DFT results

DFT-r2SCAN run on Br1 K1 O3 U1 in Cmcm finished: electron effective mass m* = 20.00 m_0
DFT-HSE06 run on P1 W2 in I4/mcm finished: calculated E_gap = 0.0 eV